compound & space group & case & theory & longest distance from Hf to its first shell of neighbours [Å] & strain normal to the (010) plane [%] \\
\hline
orthorhombic HfSiO$_{4}$ & Cmmm, orthorhombic & +2.4% biaxial strain in the (010) plane & HSE & 2.085 & -0.352 \\